DFT results

Formula & Symmetry & Method & Result \\
\hline
AcIr$_2$BeB & #43 & GGA-PBE & conventional cell volume 673.2 Å³; number of formula units Z 8 \\
hcp Ir & P63/mmc & optB88-vdW & volume of the unit cell 29.46 Å³; number of atoms in the cell 2; volume per atom 14.73 Å³ \\